Simulation summary

Crystal & Space group & System & Theory & Remark & Result \\
\hline
La4PtGa3 & Pmm2 & - & r2SCAN & - & G-modulus 18.1 GPa; modulus of elasticity 49.0 GPa; ν 0.36; calculated density 7.33 g/cc; inverse volume compressibility 56.9 GPa; universal anisotropic index 0.96 \\
tetragonal PbO & - & vacant O site & DD-RSH-CAM & further charges may be stable & transition level (2+/0) above E$_v$ 1.70 eV; transition level (2+/0) below E$_c$ 0.67 eV \\
SrSe3 & P-421m & - & r2SCAN+rVV10 shifted to the HSE06 gap & - & computed absorption onset energy minus bandgap 0.18 eV; direct absorption onset at α = 10 μm⁻¹ 2.73 eV; direct absorption coefficient at 589 nm 0.39 per μm; ideal solar cell efficiency for a 0.5 μm thick absorber with direct absorption only 17.7 % \\
Li$_6$O$_4$ & P3$_1$12 & - & r2SCAN & - & calculated density 1.94 g/cc; energy relative to competing phases 92 meV/atom; E$_{coh}$ 3.79 eV atom⁻¹ \\